Computed values

Crystal  Space group  Functional  Remark  Result
CoAgGe2  Pmc21  PBEsol  -  cell volume (8 atoms) 121.1 Å³; volume per atom 15.13 Å³
C5H8Cl8Ta2O5  P21/c  r²SCAN+D3(BJ)-ATM  -  cell volume (112 atoms) 1790 Å³
MoHfGe2  Imm2  HSE03  -  cell volume 144.7 Å³; number of atoms in the cell 8
Pb2LaBa2Li  P-4m2  PBE  -  cell volume (6 atoms) 228.6 Å³
MoTiS4  Pm  optB88-vdW  -  cell volume (Z = 1) 112.1 Å³
RhB2  Pmmn  r²SCAN+D3(BJ)+SOC  -  cell volume (6 atoms) 54.52 Å³
LuWO4  P2/c  BEEF-vdW  -  cell volume 148.8 Å³; number of atoms in the cell 12; volume per atom 12.40 Å³
LiLaTe2  R-3m  rev-vdW-DF2  -  cell volume (hexagonal axes) 372.8 Å³; number of atoms in the cell 12
MgHf2Ni9  P4/mmm  r2SCAN  -  cell volume (12 atoms) 147.0 Å³
NbInCN  P-6m2  vdW-DF3-opt2  -  cell volume (8 atoms) 97.46 Å³; volume per atom 12.18 Å³
BaZrAl4SiGe3  Pm  vdW-DF-C09  -  cell volume 214.4 Å³; number of atoms in the cell 10
Cd2Ge2N3Cl3  R3  PBEsol  -  cell volume (hexagonal axes) 494.5 Å³; number of formula units Z 3; volume per atom 16.48 Å³
BeMgO2  I-42d  PBEsol  -  cell volume (16 atoms) 145.1 Å³
Sn2Ag  Fm-3m  LDA  -  cell volume 288.7 Å³; number of formula units Z 4
In2VMn3B4  Cm  PBE  doubtful  cell volume (Z = 2) 218.5 Å³
TiSSe  Pmn21  vdW-DF3-opt2  -  cell volume 246.8 Å³; number of formula units Z 4; volume per atom 20.56 Å³